Simulation summary

AM05 predicts that Pb3Bi(PO4)3 (Cc) has a unit cell volume (Z = 4) of 1148 Å³. MACE-MPA-0 (machine-learned potential) predicts that rhombohedral NiAg (R-3m) has a unit cell volume (hexagonal axes) of 87.18 Å³ and a number of atoms in the cell of 6. r²SCAN+rVV10 gives monoclinic KBiMgSe3 (P21/m) a unit cell volume of 367.4 Å³, a number of formula units Z of 2 and a volume per atom of 30.62 Å³. PET-OMat-S (machine-learned potential) predicts that tetragonal MgGa2Se4 (P-42m) has a unit cell volume of 183.1 Å³ and a number of formula units Z of 1. GGA-PBEsol predicts that Pt2MnSe3 (P-3m1) has a unit cell volume (12 atoms) of 229.0 Å³. GGA-PBEsol predicts that L21 Ni2ZnGe has a unit cell volume (16 atoms) of 187.5 Å³. r²SCAN+rVV10 gives rhombohedral AgMgInI6 (R3) a unit cell volume (hexagonal axes, Z = 3) of 950.4 Å³ and a volume per atom of 35.20 Å³. GGA-PBE gives trigonal YGa2N3 (P-3m1) a unit cell volume of 68.63 Å³, a number of atoms in the cell of 6 and a volume per atom of 11.44 Å³. r2SCAN meta-GGA predicts that Nb3S4 (P63/m) has a unit cell volume (Z = 2) of 272.0 Å³. PET-OMat-S (machine-learned potential) predicts that tetragonal HfTiNbN3 (I4mm) has a unit cell volume of 131.1 Å³ and a number of formula units Z of 2. r2SCAN meta-GGA predicts that hexagonal ReB2 has a unit cell volume of 54.42 Å³ and a number of formula units Z of 2. r2SCAN meta-GGA predicts that rhombohedral NiAlGe2 (R-3m) has a unit cell volume (hexagonal axes, 24 atoms) of 426.5 Å³. PET-OMat-S (machine-learned potential) predicts that trigonal SrZn2Ge2 (P-3m1) has a unit cell volume (Z = 1) of 117.2 Å³. Tersoff (force field) predicts that tetragonal SiO2 (I-4) has a unit cell volume (Z = 8) of 401.6 Å³ and a volume per atom of 16.73 Å³. MACE-MPA-0 (machine-learned potential) gives tetragonal PtAu2Cu4 (I4/mmm) a unit cell volume (Z = 2) of 221.4 Å³. HSE06 hybrid DFT gives monoclinic Mn16SnGe (C2/m) a unit cell volume of 395.4 Å³ and a number of atoms in the cell of 36.